## CePd₆Bi (P4/mmm)
r2SCAN meta-GGA results
electrons per atom (filled shells, Bi 6s): 1.7
band centre from the Fermi level (filled shells, Bi 6s): -11.42 eV
electrons per atom (filled shells, Bi 6p): 3.1
band centre from the Fermi level (filled shells, Bi 6p): -4.36 eV

## Cd(BF₄)I (C2/m)
r2SCAN+rVV10 results
electrons per atom (filled shells, Cd 4d): 10
band centre from the valence band top (filled shells, Cd 4d): -7.44 eV
electrons per atom (filled shells, B 2p): 0.8
band centre from the valence band top (filled shells, B 2p): -6.99 eV
electrons per atom (filled shells, I 5p): 5.4
band centre from the valence band top (filled shells, I 5p): -0.98 eV